First-principles data

compound; symmetry; theory; remark; result; experiment
Cu₂HgGeTe₂S₂; No. 42; DFT (r2SCAN); may be too low, without LO-TO splitting; highest phonon frequency 328 cm-1; -
Co(CH4N2S)2(SCN)2; P-1; r²SCAN+rVV10; -; "highest phonon frequency 3557 cm-1; highest longitudinal phonon frequency at gamma 3557 cm-1; mean phonon frequency 945 cm-1; Debye temperature of the mean phonon frequency 1813 K; widest phonon gap 1245 cm-1; zero point energy 175.8 meV/atom"; -
A-site-ordered perovskite calcium copper ruthenate; -; DFT (r2SCAN); may be too low, without LO-TO splitting; highest phonon frequency 634 cm-1; -
Mg₂PN₃; No. 36; DFT (r2SCAN); -; "highest phonon frequency 1124 cm-1; highest longitudinal phonon frequency at gamma 1124 cm-1; mean phonon frequency 509 cm-1; Debye temperature of the mean phonon frequency 977 K; widest phonon gap 92 cm-1; zero point energy 94.7 meV/atom"; -
Zr5Pb3Se; P63/mcm; DFT (r2SCAN); -; "highest phonon frequency 267 cm-1; mean phonon frequency 135 cm-1; Debye temperature of the mean phonon frequency 258 K; widest phonon gap 0 cm-1; zero point energy 25.0 meV/atom; isochoric specific heat at 298 K 0.187 J/(g K)"; -
CsFeMo₂O₈; No. 147; r²SCAN+U; -; "highest phonon frequency 967 cm-1; mean phonon frequency 358 cm-1; Debye temperature of the mean phonon frequency 688 K; widest phonon gap 364 cm-1; zero point energy 66.7 meV/atom; isochoric specific heat at 298 K 0.447 J/(g K)"; -
Na2ZnGeO4; Pc; DFT (r2SCAN); -; "highest phonon frequency 796 cm-1; highest longitudinal phonon frequency at gamma 796 cm-1; mean phonon frequency 336 cm-1; Debye temperature of the mean phonon frequency 644 K; widest phonon gap 174 cm-1; zero point energy 62.4 meV/atom"; -
SrCu₂GeS₄; No. 5; DFT (r2SCAN); -; "highest phonon frequency 411 cm-1; highest longitudinal phonon frequency at gamma 411 cm-1; mean phonon frequency 191 cm-1; Debye temperature of the mean phonon frequency 366 K; widest phonon gap 19 cm-1; zero point energy 35.4 meV/atom"; -
B2 MnNi; Pm-3m; DFT (r2SCAN); -; "highest phonon frequency 287 cm-1; mean phonon frequency 207 cm-1; Debye temperature of the mean phonon frequency 396 K; widest phonon gap 0 cm-1; zero point energy 38.4 meV/atom; isochoric specific heat at 298 K 0.403 J/(g K)"; MnNi (L1_0, P4/mmm): Debye temperature 422 K (calorimetric, low-temperature specific heat)
SnSb₂Te₄; No. 166; r²SCAN+rVV10; -; "highest phonon frequency 166 cm-1; mean phonon frequency 85 cm-1; Debye temperature of the mean phonon frequency 163 K; widest phonon gap 0 cm-1; zero point energy 15.8 meV/atom; isochoric specific heat at 298 K 0.197 J/(g K)"; -
TaZn₂; No. 194; DFT (r2SCAN); -; "highest phonon frequency 323 cm-1; mean phonon frequency 164 cm-1; Debye temperature of the mean phonon frequency 315 K; widest phonon gap 0 cm-1; zero point energy 30.6 meV/atom; isochoric specific heat at 298 K 0.227 J/(g K)"; -
BaGa4O7; Pmn21; DFT (r2SCAN); -; "highest phonon frequency 797 cm-1; highest longitudinal phonon frequency at gamma 797 cm-1; mean phonon frequency 357 cm-1; Debye temperature of the mean phonon frequency 685 K; widest phonon gap 97 cm-1; zero point energy 66.4 meV/atom"; -
La₃AgGeS₇; No. 173; DFT (r2SCAN); -; "highest phonon frequency 430 cm-1; highest longitudinal phonon frequency at gamma 430 cm-1; mean phonon frequency 187 cm-1; Debye temperature of the mean phonon frequency 360 K; widest phonon gap 65 cm-1; zero point energy 34.9 meV/atom"; -
InGeSe; No. 166; r²SCAN+rVV10; -; "highest phonon frequency 279 cm-1; mean phonon frequency 150 cm-1; Debye temperature of the mean phonon frequency 288 K; widest phonon gap 14 cm-1; zero point energy 27.9 meV/atom; isochoric specific heat at 298 K 0.266 J/(g K)"; -
CuMg(SO₄)₂; No. 14; DFT (r2SCAN); -; "highest phonon frequency 1286 cm-1; highest longitudinal phonon frequency at gamma 1286 cm-1; mean phonon frequency 510 cm-1; Debye temperature of the mean phonon frequency 979 K; widest phonon gap 243 cm-1; zero point energy 94.9 meV/atom"; -
SrCr₂F₆; No. 12; r²SCAN+U; -; "highest phonon frequency 558 cm-1; highest longitudinal phonon frequency at gamma 558 cm-1; mean phonon frequency 240 cm-1; Debye temperature of the mean phonon frequency 461 K; widest phonon gap 19 cm-1; zero point energy 44.6 meV/atom"; -
Cs₃GeF₇; No. 127; DFT (r2SCAN); -; "highest phonon frequency 622 cm-1; highest longitudinal phonon frequency at gamma 620 cm-1; mean phonon frequency 223 cm-1; Debye temperature of the mean phonon frequency 428 K; widest phonon gap 109 cm-1; zero point energy 41.5 meV/atom"; -
ordered CoGa₀.₇₅Al₀.₂₅; No. 123; DFT (r2SCAN); -; "highest phonon frequency 384 cm-1; mean phonon frequency 217 cm-1; Debye temperature of the mean phonon frequency 416 K; widest phonon gap 0 cm-1; zero point energy 40.3 meV/atom; isochoric specific heat at 298 K 0.384 J/(g K)"; -
hexagonal barium titanium selenide; -; r²SCAN+rVV10; "has imaginary modes; may be too low, without LO-TO splitting"; highest phonon frequency 356 cm-1; -
double perovskite NaHoNiWO₆; -; r²SCAN+U; -; "highest phonon frequency 887 cm-1; highest longitudinal phonon frequency at gamma 886 cm-1; mean phonon frequency 348 cm-1; Debye temperature of the mean phonon frequency 667 K; widest phonon gap 12 cm-1; zero point energy 64.7 meV/atom"; -
inverse spinel nickel manganite; No. 74; r²SCAN+U; -; "highest phonon frequency 654 cm-1; highest longitudinal phonon frequency at gamma 654 cm-1; mean phonon frequency 366 cm-1; Debye temperature of the mean phonon frequency 702 K; widest phonon gap 0 cm-1; zero point energy 68.1 meV/atom"; -
Cu6Fe2SnS8; P-4m2; DFT (r2SCAN); may be too low, without LO-TO splitting; highest phonon frequency 374 cm-1; -
Sr3P4; Fdd2; r²SCAN+rVV10; -; "highest phonon frequency 412 cm-1; highest longitudinal phonon frequency at gamma 412 cm-1; mean phonon frequency 186 cm-1; Debye temperature of the mean phonon frequency 357 K; widest phonon gap 76 cm-1; zero point energy 34.6 meV/atom"; -
RbCd(NO₂)₃; No. 146; DFT (r2SCAN); -; "highest phonon frequency 1398 cm-1; highest longitudinal phonon frequency at gamma 1398 cm-1; mean phonon frequency 443 cm-1; Debye temperature of the mean phonon frequency 851 K; widest phonon gap 444 cm-1; zero point energy 82.5 meV/atom"; -
ZrGeF₆; No. 13; r²SCAN+rVV10; -; "highest phonon frequency 615 cm-1; highest longitudinal phonon frequency at gamma 615 cm-1; mean phonon frequency 272 cm-1; Debye temperature of the mean phonon frequency 522 K; widest phonon gap 0 cm-1; zero point energy 50.6 meV/atom"; -
Y₂Pd₂O₅; No. 84; DFT (r2SCAN); -; "highest phonon frequency 647 cm-1; highest longitudinal phonon frequency at gamma 647 cm-1; mean phonon frequency 328 cm-1; Debye temperature of the mean phonon frequency 630 K; widest phonon gap 0 cm-1; zero point energy 61.1 meV/atom"; -
tantalum tetratelluride; No. 130; r²SCAN+rVV10; -; "highest phonon frequency 187 cm-1; mean phonon frequency 116 cm-1; Debye temperature of the mean phonon frequency 222 K; widest phonon gap 0 cm-1; zero point energy 21.5 meV/atom; isochoric specific heat at 298 K 0.175 J/(g K)"; -
molybdenum ditelluride; No. 187; r²SCAN+rVV10; -; "highest phonon frequency 294 cm-1; mean phonon frequency 159 cm-1; Debye temperature of the mean phonon frequency 304 K; widest phonon gap 52 cm-1; zero point energy 29.5 meV/atom; isochoric specific heat at 298 K 0.201 J/(g K)"; -
lanthanum tantalate; No. 13; DFT (r2SCAN); -; "highest phonon frequency 817 cm-1; highest longitudinal phonon frequency at gamma 817 cm-1; mean phonon frequency 341 cm-1; Debye temperature of the mean phonon frequency 655 K; widest phonon gap 7 cm-1; zero point energy 63.5 meV/atom"; -
Ta₃Sb(PO₄)₆; No. 146; DFT (r2SCAN); -; "highest phonon frequency 1250 cm-1; mean phonon frequency 492 cm-1; Debye temperature of the mean phonon frequency 944 K; widest phonon gap 259 cm-1; zero point energy 91.5 meV/atom; isochoric specific heat at 298 K 0.446 J/(g K)"; -
barium monoxide; No. 194; r²SCAN+rVV10; -; "highest phonon frequency 431 cm-1; highest longitudinal phonon frequency at gamma 431 cm-1; mean phonon frequency 178 cm-1; Debye temperature of the mean phonon frequency 342 K; widest phonon gap 0 cm-1; zero point energy 33.2 meV/atom"; "BaO (Fm-3m): zone-centre LO phonon 440 cm⁻¹; BaO (rock salt, Fm-3m): Debye temperature 370 K (calorimetric, from very high temperature heat capacity)"
CuGaSiSe₄; No. 82; DFT (r2SCAN); -; "highest phonon frequency 436 cm-1; highest longitudinal phonon frequency at gamma 428 cm-1; mean phonon frequency 182 cm-1; Debye temperature of the mean phonon frequency 348 K; widest phonon gap 112 cm-1; zero point energy 33.8 meV/atom"; -